DFT results

- ScInN2 [P-4m2]: r²SCAN volume of the unit cell (4 atoms) 59.96 Å³
- Ti2Rh2Co3Ni intermetallic [Fmmm, No. 69]: HISS volume of the unit cell (Z = 4) 381.2 Å³
- Hf3Fe4Al intermetallic [R-3m, No. 166]: r²SCAN+rVV10 volume of the unit cell (hexagonal axes) 338.8 Å³, number of formula units Z 3
- BaSr3O4 [Pm-3m]: r²SCAN+D3(BJ)-ATM volume of the unit cell (8 atoms) 145.2 Å³
- ScPt2Zn intermetallic [I4/mmm, No. 139]: r²SCAN volume of the unit cell (8 atoms) 125.0 Å³
- RbInTe (rubidium indium telluride) [Cmcm, No. 63]: HSE06+D3 volume of the unit cell (Z = 4) 440.4 Å³
- luzonite-type In3GaAs4 [P-43m, No. 215]: PET-OMAD-S (machine-learned potential) volume of the unit cell 214.6 Å³, number of atoms in the cell 8
- Ga4Sb3P [P-43m]: PET-OMAD-S (machine-learned potential) volume of the unit cell 209.3 Å³, number of formula units Z 1, volume per atom 26.17 Å³